Simulation summary

formula & symmetry & case & functional & result \\
\hline
In$_{3}$Ga$_{11}$ & Immm, No. 71 & - & r2SCAN & formation energy per atom 0.10 eV atom⁻¹ \\
PtPd$_{2}$Ag$_{6}$ & C2/m, No. 12 & (1 0 0) face, 12.7 Å film & HSE06 & theoretical VBM–CBM gap 0.00 eV \\
Zn2OS & Cm & - & SevenNet-l3i5 (machine-learned potential) & frequency of the lowest Γ-point optical mode (negative values denote imaginary frequencies) 71.79 cm-1 \\
ZnWO$_{4}$ & P2$_{1}$/c, No. 14 & - & r2SCAN & effective hole mass along a direction tilted 13° from the normal to the a–b plane 0.60 m_e; hole effective mass m$_{h}$* at 13° from [100] 0.97 m_e; hole effective mass along the b axis 1.1 m_e \\
SrCaYBiO$_{6}$ & P-4n2, No. 118 & - & r2SCAN & m$_{e}$* in the ab plane 0.58 m_e; electron effective mass along [001] 0.54 m_e \\
pyrochlore Hg$_{2}$Ni$_{2}$OF$_{6}$ & - & - & r²SCAN+U & distance to the convex hull 0.0 meV per atom; ρ 7.74 g cm⁻³; formation energy with SOC -1.832 eV atom⁻¹ \\
CsMn$_{4}$O$_{8}$ & C2/m, No. 12 & - & r²SCAN+U & μ_0M_s 0.28 T \\
Ba$_{2}$Nb$_{2}$O$_{7}$ & C2/m, No. 12 & - & LDA & hole conductivity effective mass (directional harmonic mean) 2.440 m_e \\